Simulation summary

* Y7Zn3 [Amm2]: DFT-r2SCAN shear modulus G 21.4 GPa, Young's modulus of elasticity 55.9 GPa, Poisson ratio (ν) 0.31, D_calc 5.09 g/cm3, bulk modulus B 47.8 GPa
* C13H18N2OS [Cc]: r2SCAN+rVV10 shear modulus G 5.1 GPa, Young's modulus of elasticity 13.3 GPa, Poisson ratio (ν) 0.31, D_calc 1.36 g/cm3, bulk modulus B 11.6 GPa, universal anisotropy index A^U 1.8
* BaFe4As4 [P4/mmm]: DFT-PBEsol shear modulus G 37 GPa, Young's modulus of elasticity 97 GPa
* Ge2As2Se5 [P-3m1]: r2SCAN+rVV10 shear modulus G 27.8 GPa, Young's modulus of elasticity 69.2 GPa, Poisson ratio (ν) 0.24, D_calc 5.65 g/cm3, bulk modulus B 41.3 GPa, universal anisotropy index A^U 0.79
* Co3Fe(PO4)4 [Pm]: r2SCAN+U shear modulus G 54.9 GPa, Young's modulus of elasticity 127 GPa, Poisson ratio (ν) 0.16, D_calc 3.77 g/cm3, bulk modulus B 59.9 GPa, universal anisotropy index A^U 0.34
* Cu3Pt2RhTe6 [P-31m]: r2SCAN+D4 shear modulus G 30 GPa, Young's modulus of elasticity 79 GPa
* La4GaTe3 [P2/c]: r2SCAN+rVV10 shear modulus G 29.7 GPa, Young's modulus of elasticity 75.6 GPa, Poisson ratio (ν) 0.27, D_calc 6.26 g/cm3, bulk modulus B 55.2 GPa, universal anisotropy index A^U 2.2
* Zr5TaSi4 [P4/m]: DFT-r2SCAN shear modulus G 103 GPa, Young's modulus of elasticity 252 GPa
* Mn4Co3Pt [Pmmm]: DFT-r2SCAN shear modulus G 98.3 GPa, Young's modulus of elasticity 252 GPa, Poisson ratio (ν) 0.28, D_calc 9.86 g/cm3, bulk modulus B 194 GPa, universal anisotropy index A^U 0.43
* TiCoNiCu [Pmmm]: DFT-r2SCAN shear modulus G 98.6 GPa, Young's modulus of elasticity 255 GPa, Poisson ratio (ν) 0.29, D_calc 8.21 g/cm3, bulk modulus B 204 GPa, universal anisotropy index A^U 0.69
* Ti2Se3 [P21/m]: DFT-r2SCAN shear modulus G 38.4 GPa, Young's modulus of elasticity 93.6 GPa, Poisson ratio (ν) 0.22, D_calc 5.30 g/cm3, bulk modulus B 54.8 GPa, universal anisotropy index A^U 0.32
* Co [Fm-3m]: DFT-r2SCAN shear modulus G 108 GPa, Young's modulus of elasticity 276 GPa [measured: Young's modulus 199.7 GPa (β (fcc), 298 K); Co (P63/mmc): shear modulus 77.5 GPa (0 K)]
* K3NdSb2O6 [P-3m1]: DFT-r2SCAN shear modulus G 25 GPa, Young's modulus of elasticity 62 GPa
* Ni2SbTe [P-6m2]: DFT-PBEsol shear modulus G 50 GPa, Young's modulus of elasticity 131 GPa
* BaAg(SO4)2 [P-1]: DFT-r2SCAN shear modulus G 23.5 GPa, Young's modulus of elasticity 61.1 GPa, Poisson ratio (ν) 0.30, D_calc 4.44 g/cm3, bulk modulus B 48.0 GPa, universal anisotropy index A^U 1.3
* RbAsF6 [R-3]: DFT-r2SCAN shear modulus G 9.7 GPa, Young's modulus of elasticity 24.8 GPa, Poisson ratio (ν) 0.28, D_calc 3.79 g/cm3, bulk modulus B 18.4 GPa, universal anisotropy index A^U 1.3
* MgCoAl4 [Cmcm]: DFT-r2SCAN shear modulus G 58 GPa, Young's modulus of elasticity 144 GPa
* La2CoNiSn4 [Amm2]: DFT-r2SCAN shear modulus G 39.7 GPa, Young's modulus of elasticity 102 GPa, Poisson ratio (ν) 0.28, D_calc 7.61 g/cm3, bulk modulus B 77.0 GPa, universal anisotropy index A^U 0.20
* Nb6VAu [Cmmm]: DFT-r2SCAN shear modulus G 48.0 GPa, Young's modulus of elasticity 132 GPa, Poisson ratio (ν) 0.38, D_calc 9.67 g/cm3, bulk modulus B 177 GPa, universal anisotropy index A^U 0.39
* Zn5TeSe4 [P3m1]: r2SCAN+rVV10 shear modulus G 28 GPa, Young's modulus of elasticity 73.1 GPa
* Y2TiSi2 [P4/mbm]: DFT-r2SCAN shear modulus G 67.8 GPa, Young's modulus of elasticity 163 GPa, Poisson ratio (ν) 0.20, D_calc 4.40 g/cm3, bulk modulus B 91.9 GPa, universal anisotropy index A^U 0.23
* Ti2WSi6 [C222]: DFT-PBEsol shear modulus G 148 GPa, Young's modulus of elasticity 348 GPa
* CaMgPtIn [Cmc21]: DFT-r2SCAN shear modulus G 29.6 GPa, Young's modulus of elasticity 76.8 GPa, Poisson ratio (ν) 0.30, D_calc 6.95 g/cm3, bulk modulus B 63.4 GPa, universal anisotropy index A^U 0.89
* CdIn2Se4 [I-42m]: r2SCAN+rVV10 shear modulus G 16.3 GPa, Young's modulus of elasticity 42.4 GPa, Poisson ratio (ν) 0.30, D_calc 5.50 g/cm3, bulk modulus B 34.9 GPa, universal anisotropy index A^U 1.7 [measured: CdIn2Se4 (P-42m): density 5.54 g/cm³ (direct experimental density, not x-ray)]